Compound & Symmetry & expt. & Functional & Remark & Result \\
\hline
LaMgGe & P4/nmm, #129 & - & r2SCAN & - & maximum local magnetic moment 0.31 Bohr magnetons; magnetisation μ$_{0M}$ 0.13 T; spin polarization ratio at the Fermi energy (absolute value) 14 %; energetic preference for ferromagnetism over the lowest-lying alternative ordering 16 meV per magnetic atom \\
FeTiO$_4$ & Cmmm, #65 & - & r2SCAN+rVV10 & - & maximum local magnetic moment 2.96 Bohr magnetons; magnetisation μ$_{0M}$ 0.00 T; energetic preference for ferromagnetism over the lowest-lying alternative ordering -168.3 meV per magnetic atom \\
LiCr2F6 & C2/c & - & r2SCAN+U & - & maximum local magnetic moment 3.18 Bohr magnetons; magnetisation μ$_{0M}$ 0.82 T; energetic preference for ferromagnetism over the lowest-lying alternative ordering 3 meV per magnetic atom \\
KBaCuO$_3$ & Imm2, #44 & - & PBE & - & maximum local magnetic moment 0.11 Bohr magnetons; magnetisation μ$_{0M}$ 0.04 T; spin polarization ratio at the Fermi energy (absolute value) 80 %; energetic preference for ferromagnetism over the lowest-lying alternative ordering 3 meV per magnetic atom \\
antiperovskite CoNi$_3$N & - & - & r2SCAN & - & maximum local magnetic moment 2.07 Bohr magnetons; magnetisation μ$_{0M}$ 0.72 T; spin polarization ratio at the Fermi energy (absolute value) 69 %; energetic preference for ferromagnetism over the lowest-lying alternative ordering 104 meV per magnetic atom \\
NiAs-type FeSb & P63/mmc & - & r2SCAN & - & maximum local magnetic moment 2.51 Bohr magnetons; magnetisation μ$_{0M}$ 0.00 T; spin polarization ratio at the Fermi energy (absolute value) 0.0 %; energetic preference for ferromagnetism over the lowest-lying alternative ordering -135 meV per magnetic atom \\
GdSI & Pmmn, #59 & - & r2SCAN+rVV10 & - & maximum local magnetic moment 6.97 Bohr magnetons; magnetisation μ$_{0M}$ 0.00 T; energetic preference for ferromagnetism over the lowest-lying alternative ordering -3 meV per magnetic atom \\
Cd2NiO4 & Fd-3m & - & r2SCAN & the magnetic order is undecided & maximum local magnetic moment 1.97 Bohr magnetons; magnetisation μ$_{0M}$ 0.53 T; spin polarization ratio at the Fermi energy (absolute value) 100 %; energetic preference for ferromagnetism over the lowest-lying alternative ordering 0.0 meV per magnetic atom \\
MgVH$_4$ & R$\bar{3}$m, #166 & - & PBE & - & maximum local magnetic moment 0.68 Bohr magnetons; magnetisation μ$_{0M}$ 0.26 T; spin polarization ratio at the Fermi energy (absolute value) 22 %; energetic preference for ferromagnetism over the lowest-lying alternative ordering 1 meV per magnetic atom \\
CePt$_2$B & P6$_2$22, #180 & - & r2SCAN & - & maximum local magnetic moment 0.92 Bohr magnetons; magnetisation μ$_{0M}$ 0.17 T; spin polarization ratio at the Fermi energy (absolute value) 27 %; energetic preference for ferromagnetism over the lowest-lying alternative ordering 3 meV per magnetic atom \\
Heusler Co$_2$VSn & - & saturation moment per atom = 0.3 μB (L2_1) & r2SCAN & - & maximum local magnetic moment 1.20 Bohr magnetons; magnetisation μ$_{0M}$ 0.66 T; spin polarization ratio at the Fermi energy (absolute value) 100 %; energetic preference for ferromagnetism over the lowest-lying alternative ordering 82 meV per magnetic atom \\
UNI & P4/nmm & - & r2SCAN+rVV10 & the magnetic order is undecided & maximum local magnetic moment 1.61 Bohr magnetons; magnetisation μ$_{0M}$ 0.32 T; spin polarization ratio at the Fermi energy (absolute value) 100 %; energetic preference for ferromagnetism over the lowest-lying alternative ordering 0.0 meV per magnetic atom \\
hexagonal gadolinium indate & - & - & r2SCAN & the magnetic order is undecided & maximum local magnetic moment 6.87 Bohr magnetons; magnetisation μ$_{0M}$ 0.38 T; energetic preference for ferromagnetism over the lowest-lying alternative ordering -3 meV per magnetic atom \\
Li$_2$NiMnO$_4$ & P2/m, #10 & - & r2SCAN+U & - & maximum local magnetic moment 2.63 Bohr magnetons; magnetisation μ$_{0M}$ 0.00 T; energetic preference for ferromagnetism over the lowest-lying alternative ordering -34 meV per magnetic atom \\
MoFeCo$_4$Ga$_2$ & P4/mmm, #123 & - & r2SCAN & - & maximum local magnetic moment 3.08 Bohr magnetons; magnetisation μ$_{0M}$ 0.97 T; spin polarization ratio at the Fermi energy (absolute value) 98 %; energetic preference for ferromagnetism over the lowest-lying alternative ordering 10 meV per magnetic atom \\
Cs2Na2IrO4 & C2/m & - & r2SCAN & - & maximum local magnetic moment 1.19 Bohr magnetons \\